Calculated properties

scheelite-type MoSrO4
functional: MACE-MPA-0 (machine-learned potential)
unit cell volume: 370.5 Å³
number of atoms in the cell: 24

Hf2GeSiO8 in I-4, tetragonal
functional: DFT-PBEsol
unit cell volume (24 atoms): 237.7 Å³
volume per atom: 9.902 Å³

Si2N2O in Cmc2_1, orthorhombic
functional: PET-OMAD-S (machine-learned potential)
unit cell volume: 239.9 Å³
number of formula units Z: 4
volume per atom: 11.99 Å³

NiSc2Li in P4/mmm, tetragonal
functional: DFT-PBEsol
unit cell volume: 73.19 Å³
number of formula units Z: 1

Ga3Rh2Li in P-3m1, trigonal
functional: DFT-PBEsol
unit cell volume: 80.22 Å³
number of atoms in the cell: 6

WMo8 in I4/mmm
functional: PET-OMat-S (machine-learned potential)
unit cell volume: 285.0 Å³
number of formula units Z: 2
volume per atom: 15.83 Å³

C14H14N4O6 in P-1, triclinic
functional: r2SCAN+D3(BJ)
unit cell volume (Z = 1): 329.4 Å³

GaAl3As3Bi in Pmm2, orthorhombic
functional: DFT-PBEsol
unit cell volume: 198.7 Å³
number of atoms in the cell: 8
volume per atom: 24.84 Å³

AlIr in P4/mmm, tetragonal
functional: OFR2
unit cell volume (2 atoms): 26.72 Å³
volume per atom: 13.36 Å³

AgCu7 in P4/mmm
functional: DFT-r2SCAN
unit cell volume (8 atoms): 97.67 Å³

CsClO4·H2O in P2_1, monoclinic
functional: r2SCAN+rVV10
unit cell volume: 275.2 Å³
number of formula units Z: 2

Ti6Al2O in P-3m1
functional: DFT-HSE06
unit cell volume: 133.6 Å³
number of formula units Z: 1

Al3InPAs3 in Pmm2, orthorhombic
functional: GFN1-xTB (tight binding)
unit cell volume: 182.5 Å³
number of atoms in the cell: 8

MgZnSnSe4 in Aem2
functional: PET-OMAD-S+D3(BJ) (machine-learned potential)
unit cell volume: 694.4 Å³
number of atoms in the cell: 28
volume per atom: 24.80 Å³

Mn3Rh3Si2B in P-62m
functional: DFT-r2SCAN
unit cell volume: 113.1 Å³
number of formula units Z: 1

CuAuAgIn2Sn in Pmm2
functional: DFT (LDA)
unit cell volume: 122.4 Å³
number of atoms in the cell: 6

Al(OH)2F·2H2O in Pnnm
functional: r2SCAN+rVV10
unit cell volume (24 atoms): 179.0 Å³

orthorhombic RuB2
functional: DFT-PBEsol
unit cell volume (6 atoms): 53.05 Å³

ScNaTe2 in R-3m, rhombohedral
functional: GAM
unit cell volume (hexagonal axes, Z = 3): 371.8 Å³

AlV2C in R3m, rhombohedral
functional: DFT-r2SCAN
unit cell volume (hexagonal axes, 12 atoms): 142.0 Å³

GaCuTiSc in F-43m, cubic
functional: DFT-r2SCAN
unit cell volume (16 atoms): 264.2 Å³

Lu2NBr2 in P-3m1, trigonal
functional: rev-vdW-DF2
unit cell volume: 104.0 Å³
number of formula units Z: 1

Al23V4 in P6_3/mmc, hexagonal
functional: DFT-PBEsol
unit cell volume: 851.2 Å³
number of atoms in the cell: 54

TlBH4 in F-43m, cubic
functional: r2SCAN+rVV10
unit cell volume: 301.4 Å³
number of formula units Z: 4
volume per atom: 12.56 Å³